Simulation summary

RbKTa2O6 in P4/mmm by r²SCAN -> unit-cell volume 129.7 Å³, number of atoms in the cell 10
Mg2InSbO6 in R3 by PBEsol -> unit-cell volume (hexagonal axes) 338.2 Å³, number of formula units Z 3
MnCuRbSe2 in I-4m2, tetragonal by r2SCAN+rVV10 -> unit-cell volume 233.6 Å³, number of atoms in the cell 10, volume per atom 23.36 Å³
CaFCl in P63/mmc by r²SCAN -> unit-cell volume 108.4 Å³, number of formula units Z 2